DFT results

Task: estimate the r²SCAN result for In2Ca4N [#141].
Answer: wavelength of the dip in reflectivity 530 nm and R at the reflectance dip 44 %